Simulation summary

We ran r²SCAN on YPdAu (I4mm) and found that its E_hull is 39 meV atom⁻¹, its crystal binding energy relative to isolated atoms is 4.77 eV atom⁻¹, its total density of states (TDOS) at EF is 0.47 per eV per atom, its unrenormalized Sommerfeld coefficient γ0 is 3.30 mJ/(mol K²), its volumetric mass density is 10.85 g/cm3 and its formation energy with SOC is -0.888 eV atom⁻¹. When AlRh2Mg(110) (P4/mmm) (4.2 Å thin film) is calculated with PBEsol+DMFT, the Sommerfeld parameter γ is 7.456 mJ/(mol K²). When InY3O (Pm-3m) is calculated with r²SCAN, the heat capacity Cv at 50 K is 40.0 J/(mol K), the heat capacity Cv at 100 K is 79.5 J/(mol K), the heat capacity Cv at 200 K is 107.5 J/(mol K), the heat capacity Cv at 298 K is 116.0 J/(mol K), the heat capacity Cv at 600 K is 122.5 J/(mol K) and the heat capacity Cv at 1000 K is 124.0 J/(mol K). When Pd3RuGe2Si2 (P4mm) is calculated with PBEsol+DMFT, the Sommerfeld parameter γ is 17.568 mJ/(mol K²). We ran PBEsol+DMFT on the (110) surface of Ti2CoCu (P4mm) (6.4 Å film) and found that its Sommerfeld parameter γ is 15.204 mJ/(mol K²). When GaCr4Nb (F-43m) is calculated with r²SCAN, the E_hull is 307 meV atom⁻¹, the crystal binding energy relative to isolated atoms is 3.71 eV atom⁻¹, the total density of states (TDOS) at EF is 0.40 per eV per atom, the unrenormalized Sommerfeld coefficient γ0 is 5.70 mJ/(mol K²) and the volumetric mass density is 7.84 g/cm3. We ran r²SCAN on PdNi4La (Cmmm) and found that its E_hull is 14 meV atom⁻¹, its crystal binding energy relative to isolated atoms is 4.77 eV atom⁻¹, its total density of states (TDOS) at EF is 0.77 per eV per atom, its unrenormalized Sommerfeld coefficient γ0 is 10.86 mJ/(mol K²) and its volumetric mass density is 8.93 g/cm3. We ran r²SCAN on Ir2CoMo (Amm2) and found that its E_hull is 43 meV atom⁻¹, its crystal binding energy relative to isolated atoms is 6.38 eV atom⁻¹, its total density of states (TDOS) at EF is 0.58 per eV per atom, its unrenormalized Sommerfeld coefficient γ0 is 5.44 mJ/(mol K²), its volumetric mass density is 16.37 g/cm3 and its formation energy with SOC is -0.229 eV atom⁻¹.